Simulation summary

r2SCAN run on cubic CuCr4VSe8 [F-43m] finished: magnetic moment at the Cu site = -0.11 μB, magnetic moment at the Cr site = 2.96 μB, magnetic moment at the V site = 1.96 μB
r²SCAN+rVV10 with HSE06 band edges run on CaO2(001) [I4/mmm]/Cs2S(100) [Pnma] interface finished: valence band step from Cs2S to CaO2 = -1.69 eV
r²SCAN+rVV10 run on Pmmn Ag3Sn(100) on Pm-3m ScAl3(111) finished: ideal work of separation (W_sep) = 2.04 J/m^2, shortest interatomic distance across the interface = 2.73 Å, work function difference (Ag3Sn minus ScAl3) = 0.13 eV
DD-r²SCANH run on zinc orthosilicate-II, pressure: 6 GPa finished: calculated minimum vertical band gap = 6.683 eV [observed: Zn2SiO4 (willemite, R-3) at ambient pressure: band gap 5.4 eV]
r2SCAN run on FePd2Au2 [I4/mmm] finished: bulk modulus = 165 GPa
HISS run on tetragonal LaAu2Ag2(100) slab [I4/mmm], t_film = 6.0 Å finished: workfunction = 3.50 eV
r2SCAN run on monoclinic CuAl(100) slab [C2/m], Al-terminated, with Cu beneath finished: γ_surf = 0.89 J/m^2
HSE06 run on BeNbOsGa [F-43m] finished: E_form = -0.29 eV per atom
r²SCAN+rVV10 run on Nb(100) contact to 1L ZrS2 (remark: the sheet didn't stay whole) finished: unrelaxed work of separation W_sep = 3.082 J/m^2, interfacial spacing = 1.732 Å, contact work function = 3.696 eV, shift of the vacuum level caused by the 2D overlayer = 1.527 eV
r2SCAN run on rhombohedral Th3N4 (trithorium tetranitride) [R-3m] finished: Th RMS displacement per axis at 298 K = 0.068 Å, N RMS displacement per axis at 298 K = 0.093 Å
r²SCAN+rVV10 run on Pt0.25W0.75Se2 [P63/mmc], disordered solid solution (remark: The cell didn't keep the structure that is given, since its atoms lie 0.35 Å (rms) from their sites, so its values are those of a distorted form) finished: mean absolute spin magnetic moment within W atomic spheres = 0.09 μB
HSE06 run on tetragonal YPt5Te [P4/mmm] finished: calculated E_gap = 0.00 eV
r2SCAN run on cubic Ti4N [Pm-3m], neutral point defect V_Ti (12-fold site), N-rich environment, 35 atoms per supercell finished: E_f = 1.29 eV
r²SCAN+rVV10 run on rhombohedral C18H48GeSi3Sn [R3] finished: CBM effective mass = 0.95 m_e
PBEsol run on rhombohedral In4Al2P3Sb2As [R3], (10-10) in-plane biaxial strain of -2.25% finished: cell volume per atom = 26.1 Å³/atom
r²SCAN+rVV10 run on monoclinic ZnGa2SnAs2P2 [C2] finished: total magnetic moment per atom = 0.00 μB/atom